| Compound | Symmetry | System | Functional | Remark | Work function φ [eV] |
|---|---|---|---|---|---|
| orthorhombic Rh5Ge3 | #55 | (010) surface, outermost layer RhGe, subsurface Rh | r2SCAN meta-GGA | - | 4.71 |
| cubic CaAu5 | #216 | (100) surface, outermost layer Au, subsurface 2 Au | r2SCAN meta-GGA | - | 4.85 |
| tetragonal FeCoSn4 | #97 | (101) surface, outermost layer Sn, subsurface Co | r2SCAN meta-GGA | - | 4.20 |
| tetragonal NiPd3 | #123 | (102) surface, outermost layer Pd, subsurface NiPd | r2SCAN meta-GGA | - | 4.94 |
| tetragonal La7GaBi2N2 | #139 | (101) surface, outermost layer half a plane of Ga, subsurface La | r²SCAN+rVV10 | - | 2.88 |
| orthorhombic Np (neptunium) | #62 | (100) surface, outermost layer Np, subsurface Np | r2SCAN meta-GGA | - | 3.08 |
| monoclinic Pt6Si5 | #11 | (21-3) surface | r2SCAN meta-GGA | - | 5.10 |
| orthorhombic BaPd2Al | #59 | (100) surface, 6.5 Å thick layer | DFT (PBEsol) | - | 3.27 |
| GdIn3 | Pm-3m | (110) surface, ending in 2 In over GdIn | r2SCAN meta-GGA | - | 4.02 |
| cubic ThNiSn | #216 | (100) surface, outermost layer half a plane of Ni, subsurface ThSn | r2SCAN meta-GGA | - | 3.62 |
| tetragonal Zr2Zn | #139 | (100) surface | r2SCAN meta-GGA | - | 3.58 |
| trigonal Hf3TiAs4 | #156 | (11-20) surface, 3.7 Å thick layer | r2SCAN meta-GGA | doubtful | 4.67 |
| tetragonal Zr4IrCu | #97 | (100) surface | r2SCAN meta-GGA | - | 3.71 |
| tetragonal YZrSb | #139 | (110) surface, outermost layer YSb, subsurface Zr | r²SCAN+rVV10 | - | 3.54 |
| monoclinic VFe3Si2 | #12 | (001) surface | r2SCAN meta-GGA | - | 3.84 |
| monoclinic Zr2Cr3Mn | #12 | (20-1) surface, outermost layer Cr2Mn, subsurface Zr | r2SCAN meta-GGA | - | 4.38 |
| Y3Rh2AgIn3 | P-62m | (10-10) surface, ending in half a plane of YAgIn over In | r2SCAN meta-GGA | - | 3.75 |
| tetragonal Sc5PdGa4 | #123 | (110) surface, 7.0 Å thick layer | BEEF-vdW | - | 4.05 |
| TaMoN2 | P63/mmc | (10-12) surface | r2SCAN meta-GGA | - | 4.11 |
| hexagonal TbMn6Sn6 | #191 | (0001) surface, outermost layer half a plane of Sn, subsurface Sn | r2SCAN meta-GGA | - | 4.66 |
| tetragonal strontium disilicide | - | (112) surface, outermost layer Si, subsurface Sr | r2SCAN meta-GGA | - | 3.58 |
| rhombohedral TiNb2C2 | #166 | (01-15) surface | DFT (PBEsol) | - | 4.30 |
| TiV2N | C2221 | (041) surface | r2SCAN meta-GGA | - | 3.43 |
| Li23Sr6 | Fm-3m | (110) surface, ending in half a plane of Li over 2 Sr | r2SCAN meta-GGA | - | 2.80 |